DFT results

HfSeS [P2₁/m, No. 11], carriers: electrons by HSE06 hybrid DFT -> HSE06 electron effective mass along the lightest direction 0.44 m_0, HSE06 conduction-band effective mass in the heavy-mass direction 2.44 m_0, assured HSE06 electron DOS effective mass 1.22 m_0, electron complexity factor (HSE06) 3.6, assured Nv*K* for electrons (HSE06) 3.2, minimum vertical separation between the two lowest conduction bands near the CBM (HSE06) 0.00 eV